First-principles data

formula, space group, case, method, remark, result, observed
GaO6Y3, Cmc21, for T = 300 K, DFT (r2SCAN), -, phonon frequency at which cumulative κ_lat reaches 50% of the total 67 1/cm; phonon frequency at which cumulative κ_lat reaches 90% of the total 165 1/cm, -
sphalerite zinc selenide, -, shear strain of +1.8% between the [110] and [001] directions, DFT-LDA, -, calculated energy gap 0.98 eV, unstrained ZnSe (F-43m): band gap 2.8 eV (0 K)
Ca5Cl5Ga, C2/m, -, r²SCAN+rVV10, -, calculated smallest direct gap 0.70 eV, -
Br8PaPbTl2, P2/m, -, r²SCAN+rVV10, -, calculated smallest direct gap 1.21 eV; calculated band gap with SOC 0.96 eV, -
cubic Ag(100) deposited on orthorhombic BaGeO3(001), -, -, r²SCAN+rVV10 with HSE06 band edges, this method failed a lab check: a barrier's change between two metals on one substrate, barrier height ΦBn 1.57 eV; barrier height ΦBp 3.94 eV, -
FeNi4Y, Cmmm, -, DFT (r2SCAN), -, Y magnetic moment -0.14 Bohr magnetons; Fe magnetic moment 2.97 Bohr magnetons, -
AgCu3F6, C2/m, "(20-1) surface plane, 2 F termination above F, pattern: 1 of 2 that end so", DFT (r2SCAN), -, work function Φ 4.97 eV, -
ordered Sn0.125Ge0.125Si0.75, Pmm2, shear strain of +4.5% between the [010] and [001] directions, DFT-LDA, -, total energy per atom referenced to zero strain 9.193 meV/atom; shear stress component 3.075 GPa, -
ordered In0.6Al0.4P0.8Sb0.2, R3m, -, DFT (PBEsol), -, lowest zone-center optical phonon frequency (negative if imaginary) 28.00 1/cm, -
Al2Ca5Sb6, Pbam, vacant aluminum site, r²SCAN+rVV10 with HSE06 band edges, -, charge-state transition level (+/0) referenced to the VBM 0.56 eV; charge-state transition level (+/0) under the CBM 0.07 eV, -
TaB on an InP(110) substrate, -, -, DFT (r2SCAN), -, interfacial energy per unit area (γ_int) 1.89 J/m2, -
Cl5InPu, C2/c, -, r²SCAN+rVV10, -, effective density of states in the valence band at 300 K 1.9e+20 per cm³; energy separation to the next valence band of the same spin 0.09 eV; energy separation between the spin-up and spin-down valence-band maxima 0.07 eV, -